First-principles data

Task: estimate the HSE06+D3 result for HfSnS4 in C2/m (+3% biaxial strain in the (100) plane).
Answer: lattice constant a 13.50 Å, lattice constant b 3.731 Å, lattice constant c 6.541 Å, density 4.850 g/cm³, mean distance to the nearest neighbour 2.559 Å and shortest distance from Sn to its first shell of neighbours 2.565 Å

Task: estimate the r2SCAN+rVV10 shifted to the HSE06 gap result for MnTi2S6 in C2/m.
Answer: refractive index at 589 nm (at 12° from c) 3.47, refractive index at 589 nm (at 29° from a) 4.16 and refractive index at 589 nm (along b) 4.13

Q: What does r2SCAN+rVV10 give for Bi12InRh4 in Im-3, cubic?
A: The reflectance (450 nm) is 61 %, the reflectance (550 nm) is 63 %, the reflectance (633 nm) is 62 % and the reflectance (650 nm) is 63 %.

Q: What does r2SCAN and HSE06 give for Gd3La13O24 in C2, monoclinic?
A: The elastic constant (C11) is 185 GPa, the elastic constant (C12) is 98.4 GPa, the elastic constant (C13) is 82.8 GPa, the elastic constant (C22) is 170 GPa, the elastic constant (C23) is 99.6 GPa and the elastic constant (C33) is 187 GPa.

Task: estimate the r2SCAN result for half-Heusler RhZrSb.
Answer: shear modulus 69 GPa and Young's modulus 180 GPa

Task: estimate the r2SCAN with spin–orbit coupling result for mobile electrons in NbS3-I in P-1, triclinic (remark: The undoped crystal's own electrons and holes change the coefficient by 10 μV/K or more up to 10¹⁹ per cm³ at 600 K and up to 10²⁰ at 900 K, and the second set's often at heavier doping and lower temperature too. Those values hang on the gap, and on giving electrons and holes the same relaxation time. r2SCAN usually makes a gap too narrow. HSE06 gives these bands a gap of 1.09 eV).
Answer: highest power factor over relaxation time (with a coefficient of at least 100 microvolt per K, 300 K) 8.4 ×10¹⁰ W/(m K² s)

Q: What does r2SCAN+rVV10 with HSE06 band edges give for calcium on the tin site (CaSn) in Sn2Ca5As6 in Pbam, orthorhombic (Δμ at the growth limit of lowest defect ΔHf) (remark: further charges may be stable)?
A: The formation energy with Fermi level at valence band top (charge 0) is 1.58 eV, the formation energy with Fermi level at valence band top (charge -1) is 1.85 eV and the formation energy with Fermi level at valence band top (charge -2) is 2.14 eV.

Task: estimate the HSE06 result for ordered PbS0.6Se0.4 in Immm, orthorhombic.
Answer: computed band gap 0.67 eV

Task: estimate the HSE06 with spin–orbit coupling result for ordered Cd0.5Zn0.5SnAs2 in I-4, tetragonal.
Answer: undoped conductivity over relaxation time (a, 300 K) 0.00018 ×10¹⁸ per Ω m s, undoped conductivity over relaxation time (a, 600 K) 0.038 ×10¹⁸ per Ω m s, undoped conductivity over relaxation time (a, 900 K) 0.28 ×10¹⁸ per Ω m s, undoped conductivity over relaxation time (c, 300 K) 0.00017 ×10¹⁸ per Ω m s, undoped conductivity over relaxation time (c, 600 K) 0.037 ×10¹⁸ per Ω m s and undoped conductivity over relaxation time (c, 900 K) 0.27 ×10¹⁸ per Ω m s

Task: estimate the r2SCAN result for Ga2PtTi in P4/mmm, tetragonal.
Answer: volume 15.1 Å³/atom

Task: estimate the r2SCAN result for Ag2SrSiF8 in P2/m, monoclinic.
Answer: energy of formation -2.85 eV/atom

Q: What does r2SCAN with spin–orbit coupling give for free holes in BiY3O6 in R-3, rhombohedral?
A: The Seebeck coefficient at 300 K (doping 1e+18 per cm³) is 695 μV/K, the Seebeck coefficient at 300 K (doping 1e+19 per cm³) is 497 μV/K, the Seebeck coefficient at 300 K (doping 1e+20 per cm³) is 298 μV/K and the Seebeck coefficient at 300 K (doping 1e+21 per cm³) is 99 μV/K.

Q: What does r2SCAN give for Ir4MgLa2Ge3 in P-4m2, tetragonal?
A: The shear modulus is 43.4 GPa, the Young's modulus is 118 GPa, the Poisson ratio is 0.37, the density is 11.3 g/cm³, the hydrostatic bulk modulus is 147 GPa and the universal anisotropy index is 0.41.

Task: estimate the r2SCAN result for NiMg in Fd-3m, cubic.
Answer: states at the Fermi level 0.72 per eV per atom

Q: What does HSE12s give for scheelite-type HfSiO4 in I41/a (-1.2% biaxial strain in the (110) plane)?
A: The computed band gap is 6.98 eV.
In the lab, unstrained HfSiO4 (amorphous) shows a band gap of 6.0 eV.

Task: estimate the r2SCAN result for Ca4As2N in I4/mmm, tetragonal.
Answer: field gradient Vzz (As) -2.42 ×10²¹ V/m², field gradient's asymmetry (As) 0.00, quadrupole coupling size (As) 18.2 MHz, highest NQR line (As) 9.08 MHz, field gradient Vzz (N) 1.46 ×10²¹ V/m² and field gradient's asymmetry (N) 0.00

Q: What does r2SCAN+U give for a randomly substituted solid solution of SrRu0.25Mo0.75O3 in P4/mmm, tetragonal?
A: The mixing energy is -28.6 meV/atom, the interaction parameter is -0.762 eV per shared site, the net spin moment is 0.00 μB/atom, the density is 6.11 g/cm³ and the volume above Vegard's law is -0.5 %.

Q: What does r2SCAN+rVV10 give for TlHCl4 in C2/c, monoclinic?
A: The electrons per atom (filled shells, Tl 6s) is 1.0, the band centre from the valence band top (filled shells, Tl 6s) is -5.47 eV, the electrons per atom (filled shells, Tl 6p) is 1.3, the electrons per atom (filled shells, H 1s) is 0.5, the band centre from the valence band top (filled shells, H 1s) is -4.71 eV and the electrons per atom (filled shells, Cl 3p) is 5.3.

Task: estimate the r2SCAN with HSE06 band edges result for a lead-for-gallium substitution (PbGa) in GaInZnO4 in R3m, rhombohedral (remark: further charges may be stable).
Answer: unpaired electrons (charge +1) 0.00 and unpaired electrons (charge 0) 1

Q: What does r2SCAN+rVV10 with HSE06 band edges give for a fluorine interstitial (F_{i}) in Sn2CaF6 in P-1, triclinic?
A: The zero phonon line (electron capture at charge 0) is 2.70 eV, the relaxation energy (electron capture at charge 0) is 1.57 eV, the emission peak if radiative (electron capture at charge 0) is 1.12 eV and the emission width at 300 K (electron capture at charge 0) is 0.75 eV.

Task: estimate the r2SCAN+rVV10 result for Mn3Ag4Te8 in R-3m, rhombohedral.
Answer: magnetisation 0.31 T and spin polarisation at Fermi level 36 %

Task: estimate the rSCAN result for PbSe2 in Fd-3m, cubic (remark: doubtful: it includes the strain energy of another functional's geometry).
Answer: energy of formation -0.10 eV/atom

Task: estimate the r2SCAN+rVV10 with HSE06 band edges result for Sn on As's site in SbAsSe3 in Pnma (in the growth that favours it most) (remark: further charges may be stable).
Answer: formation energy with Fermi level at valence band top (charge +1) -0.35 eV, formation energy with Fermi level at valence band top (charge 0) 0.40 eV and formation energy with Fermi level at valence band top (charge -1) 1.09 eV

Q: What does r2SCAN give for Al3V4Ti2C3 in C2/c, monoclinic?
A: The reflectance (450 nm) is 46 %, the reflectance (550 nm) is 47 %, the reflectance (633 nm) is 46 % and the reflectance (650 nm) is 46 %.